Simulation summary

monoclinic LaNiN<sub>3</sub> in C2/m, No. 12
functional: DFT (r2SCAN)
average electron effective mass: 1.60 m_0

monoclinic Mg<sub>2</sub>NbN<sub>3</sub> in C2/c, No. 15
functional: SOGGA
V/N: 12.1 Å³/atom

Bi3InO6 in R-3, electrons
functional: r2SCAN + spin-orbit coupling
largest ratio of power factor to scattering time at 300 K: 6.4 ×10¹⁰ W/(m K² s)
largest ratio of power factor to scattering time at 600 K: 15 ×10¹⁰ W/(m K² s)
largest ratio of power factor to scattering time at 900 K: 21 ×10¹⁰ W/(m K² s)

cubic Ba<sub>2</sub>IrNiO<sub>6</sub> in Fm-3m, No. 225
functional: hybrid DFT (HSE06)
remark: without LO-TO splitting
highest optical phonon frequency at Γ: 761 cm⁻¹

orthorhombic Sc<sub>4</sub>PSeS<sub>2</sub> in Imma, No. 74, ordered Imma structure with 46% unlike-atom pairs
functional: PET-OMat-S (machine-learned potential)
ΔE<sub>f</sub>: -1.75 eV/atom

tetragonal PdPt<sub>2</sub>Zn<sub>4</sub> in I4/mmm, No. 139
functional: DFT (r2SCAN)
mean atoms-in-molecules (AIM) basin volume for Pd: 18.1 Å^3
mean atoms-in-molecules (AIM) basin volume for Pt: 20.1 Å^3
mean atoms-in-molecules (AIM) basin volume for Zn: 12.4 Å^3

monoclinic Ba<sub>2</sub>O(OH)<sub>2</sub> in C2/m, No. 12
functional: DFT (r2SCAN)
convex hull distance ΔE<sub>hull</sub>: 19 meV atom⁻¹
cohesive energy per atom: 4.62 eV/atom
theoretical density: 5.02 g/cm3

Y<sub>1.25</sub>Sc<sub>3.75</sub>Ge<sub>3</sub> in P6<sub>3</sub>/mcm, No. 193, random mixed crystal
functional: DFT (r2SCAN)
ΔE<sub>f</sub>: -0.89 eV/atom